| Crystal | Symmetry | Theory | Result |
|---|---|---|---|
| tetragonal InGaSn₅ | #123 | r²SCAN | unit-cell volume 187.5 Å³; number of formula units Z 1; volume per atom 26.79 Å³ |
| triclinic Pt₁₀PbGe | #2 | MACE-MPA-0 (machine-learned potential) | cell volume (Z = 1) 197.3 Å³ |
| rhombohedral Sc₄GaN₅ | #166 | MACE-MPA-0+D3(BJ) (machine-learned potential) | conventional cell volume (hexagonal axes) 324.6 Å³; number of atoms in the cell 30 |
| trigonal Na₂Al₂O(BO₃)₂ | #163 | r²SCAN | unit cell volume 306.5 Å³; number of atoms in the cell 26 |
| hexagonal TiMoCAs | #187 | PET-OMat-S (machine-learned potential) | unit cell volume (Z = 2) 106.0 Å³ |
| orthorhombic Ti₅Ru₆Al | #71 | HSE12 | cell volume (24 atoms) 335.8 Å³ |
| triclinic Ni₂Mn₅O₁₂ | #2 | PBE | volume of the unit cell (19 atoms) 191.5 Å³; volume per atom 10.08 Å³ |
| orthorhombic CsInBr₂ | #63 | r2SCAN+rVV10 | volume of the conventional unit cell (Z = 4) 619.8 Å³; volume per atom 38.74 Å³ |
| orthorhombic Ca₂GeO₄ | #70 | r²SCAN | unit cell volume 780.3 Å³; number of formula units Z 8 |
| monoclinic Li₂CuGaF₆ | #12 | PBEsol | volume of the unit cell 230.7 Å³; number of atoms in the cell 20; volume per atom 11.53 Å³ |
| BaCaMg4As4 | P2/m | rSCAN | unit cell volume 252.1 Å³; number of formula units Z 1 |
| cubic CaH₂ | #225 | PBEsol+D3 | unit cell volume (Z = 4) 150.9 Å³; volume per atom 12.58 Å³ |